DFT results

| crystal | space group | functional | acoustic scattering fraction of the p-type resistivity ρ$_{ac}$/ρ (nearest 5%) [%] | momentum relaxation time τ$_{m}$ for holes [fs] | hole mobility along the highest-mobility axis (full matrix elements) [cm² V⁻¹ s⁻¹] | absolute value of the Seebeck coefficient S at p = 10¹⁸ cm⁻³ (p-type, same model) [μV/K] | hole density-of-states effective mass (HSE06 bands) [m0] | μ(m*$_{DOS}$/m$_{0}$)^(3/2) for holes [cm² V⁻¹ s⁻¹] |
|---|---|---|---|---|---|---|---|---|
| Si$_{2}$S$_{3}$ | Pnma | PBEsol, with HSE06's band energies | 35 | 23 | 93 | 460 | 1.26 | 83 |
| zinc-blende AlAs | - | PBEsol, with HSE06's band energies | 25 | 67 | 200 | 420 | 0.91 | 180 |